Simulation summary

| Formula | Space group | Theory | V 3d PDOS at EF (states/eV/V atom) | Cr 3d PDOS at EF (states/eV/Cr atom) |
|---|---|---|---|---|
| Cr1 V1 | Pm-3m | DFT-r2SCAN | 0.94 | 0.68 |